Simulation summary

| crystal | theory | self-trapped electron level depth [eV] | E$_{ST}$ (electron) [eV] | small electron polaron binding energy on a metal or metalloid site [eV] |
|---|---|---|---|---|
| mullite-type Bi$_{2}$Al$_{4}$O$_{9}$ | r2SCAN | 1.19 | 0.15 | 0.15 |